First-principles data

When the Mg-Co-Sn compound Mg2CoSn (P6_3/mmc, No. 194) is calculated with DFT (PBEsol), the cell volume (8 atoms) is 142.8 Å³. When TiCo (Pnma) is calculated with DFT (PBEsol), the unit cell volume (Z = 4) is 102.2 Å³. We ran GFN1-xTB (tight binding) on open-framework Si (Si24) (Cmcm, No. 63) and found that its unit cell volume is 569.5 Å³ and its number of atoms in the cell is 24. When SnPbSb2O4Cl2 (Amm2, No. 38) is calculated with DFT-LDA, the unit cell volume is 350.6 Å³ and the number of formula units Z is 2. We ran DFT (PBE) on Pb3Sn2Se2Te3 (I4mm, No. 107) and found that its unit cell volume (Z = 2) is 653.1 Å³ and its volume per atom is 32.66 Å³. When the Ce-Pu-Co-Sn compound Ce6PuCoSn2 (Fm-3m, No. 225) is calculated with r2SCAN meta-GGA, the unit cell volume is 1050 Å³ and the number of atoms in the cell is 40. We ran rev-vdW-DF2 on Zr2SO3I4 (P1, No. 1) (remark: doubtful: it relaxed to a cell whose proportions differ from the given one's by over 8%) and found that its unit cell volume is 274.1 Å³ and its number of atoms in the cell is 10. We ran PET-OMAD-S (machine-learned potential) on PtHgSeTe (P4/mmm) and found that its conventional cell volume is 87.27 Å³, its number of atoms in the cell is 4 and its volume per atom is 21.82 Å³. When NaLiTa2O4 (P-3m1) is calculated with PET-OMat-S (machine-learned potential), the unit cell volume is 83.36 Å³ and the number of formula units Z is 1. When the Y-Sc-Zn compound Y2ScZn (P4mm, No. 99) is calculated with OFR2, the volume of the unit cell is 100.5 Å³ and the number of atoms in the cell is 4. We ran PET-MAD-S 1.6 (machine-learned potential) on GaAl6BN8 (F-43m, No. 216) and found that its unit cell volume is 638.6 Å³, its number of formula units Z is 4 and its volume per atom is 9.979 Å³. When the Sr-La-Ni compound Sr2LaNi (P4mm, No. 99) is calculated with r2SCAN meta-GGA, the conventional cell volume is 142.0 Å³, the number of formula units Z is 1 and the volume per atom is 35.50 Å³. We ran DFT (PBEsol) on the Ca-Zn-Al compound Ca2Zn7Al (P-4m2, No. 115) and found that its volume of the unit cell is 182.1 Å³ and its number of atoms in the cell is 10. We ran r2SCAN meta-GGA on the Ir-Co-Pd-Ga compound IrCo2PdGa4 (C2, No. 5) and found that its volume of the conventional unit cell (Z = 6) is 633.7 Å³. When Ca3Hg2As2P2 (Cm, No. 8) is calculated with r2SCAN meta-GGA, the unit cell volume (18 atoms) is 417.0 Å³. We ran DFT (PBEsol) on the Sr-Y-Zn compound SrYZn4 (Immm, No. 71) and found that its cell volume (Z = 2) is 256.6 Å³. We ran DFT (PBE) on MoSi2 (Fmmm) and found that its unit cell volume is 163.0 Å³ and its number of formula units Z is 4. When Zr2Ni2GeSi3 (Pm, No. 6) is calculated with SevenNet-l3i5 (machine-learned potential) (remark: doubtful: it relaxed to a cell whose proportions differ from the given one's by over 8%), the unit cell volume is 126.1 Å³ and the number of formula units Z is 1. We ran r2SCAN meta-GGA on Na4BaAs2 (R-3m) and found that its unit cell volume (hexagonal axes) is 566.4 Å³, its number of atoms in the cell is 21 and its volume per atom is 26.97 Å³. We ran r2SCAN meta-GGA on KTe2O6 (C2/m) and found that its unit cell volume is 1049 Å³ and its number of atoms in the cell is 72. We ran DFT (PBEsol) on gray tin (Sn) and found that its conventional cell volume is 279.5 Å³ and its number of atoms in the cell is 8. When LuMoN3 (Ama2) is calculated with DFT (PBEsol), the unit cell volume (Z = 4) is 276.5 Å³. When tungsten lead oxide (WPbO4) (P2_13, No. 198) is calculated with r2SCAN meta-GGA, the unit cell volume (Z = 4) is 402.2 Å³. We ran r2SCAN meta-GGA on magnesium titanium tin oxide (Mg4TiSnO8) (P-1, No. 2) and found that its unit cell volume (Z = 1) is 169.6 Å³. When SiTeSe (P2_1/c, No. 14) is calculated with r2SCAN+rVV10, the cell volume is 368.2 Å³ and the number of atoms in the cell is 12. We ran r2SCAN meta-GGA on cubic SrMnO3 and found that its cell volume V (Z = 1) is 54.55 Å³ and its volume per atom is 10.91 Å³. We ran DFT (PBEsol) on titanium cobalt beryllium boride (Ti3Co3BeB2) (P-62m, No. 189) and found that its cell volume is 92.16 Å³ and its number of formula units Z is 1. We ran PBE+D3(BJ) on Bi2Te2Se (R-3m, No. 166) and found that its volume of the unit cell (hexagonal axes) is 473.1 Å³ and its number of atoms in the cell is 15. We ran SevenNet-l3i5 (machine-learned potential) on tantalum silicide (TaSi) (Fm-3m, No. 225) and found that its unit cell volume (Z = 4) is 135.9 Å³. We ran r2SCAN+rVV10 on Cs2S3O10 (P-1, No. 2) and found that its unit cell volume is 516.3 Å³, its number of formula units Z is 2 and its volume per atom is 17.21 Å³. When the W-Ru compound W4Ru (I4/m, No. 87) is calculated with r2SCAN+SOC, the conventional cell volume is 155.3 Å³, the number of formula units Z is 2 and the volume per atom is 15.53 Å³. When Sn2GeSTe2 (P3m1) is calculated with DFT-LDA, the cell volume (6 atoms) is 160.0 Å³ and the volume per atom is 26.67 Å³.